First-principles data

formula, theory, remark, valence offset (film less substrate) [eV], conduction offset (film less substrate) [eV]
film of rock-salt LiF(100) on rhombohedral NaRhO2(10-14), r²SCAN+rVV10 with HSE06 band edges, -, -4.86, 3.74
film of hexagonal LiO(10-10) on cubic ZnSe(110), r²SCAN+rVV10 with HSE06 band edges, -, 1.38, 3.40
R-3m CuCrO2(1-102) on C2/m Ga2O3(100), r²SCAN+rVV10 with HSE06 band edges, -, 2.20, 1.29
"film of cubic CdS(100) on tetragonal InGaP2(001) [zincblende (100)], lattice match 4", HSE, not checked against measurements, -0.77, -0.46
film of rhombohedral RbSmO2(10-14) on tetragonal MgAs4(100), r²SCAN+rVV10 with HSE06 band edges, 4f levels left out, -1.09, 2.39
Fm-3m Ar(111) on F-43m BP(110), r²SCAN+rVV10 with HSE06 band edges, -, -4.96, 3.51
P-3m1 SnSe2(0001) on R-3m CdCl2(0001), r²SCAN+rVV10 with HSE06 band edges, -, 2.35, -1.24
Fm-3m LiCl(100) on Pnma Sr2Sn(001), r²SCAN+rVV10 with HSE06 band edges, -, -5.39, 1.97
film of Th3P4-type Th3Sb4(110) on cubic GaP(110), r²SCAN+rVV10 with HSE06 band edges, -, 0.68, -1.40
film of C-type Gd2O3(110) on post-perovskite CaPtO3(110), r²SCAN+rVV10 with HSE06 band edges, 4f levels left out, -1.14, 1.15
"film of orthorhombic LaAsTe(001) on cubic Si(110), lattice match 2", r²SCAN+rVV10 with HSE06 band edges, -, 0.125, -0.535
film of cubic CaF2(110) on cubic ZnSe(110), r²SCAN+rVV10 with HSE06 band edges, -, -4.59, 2.56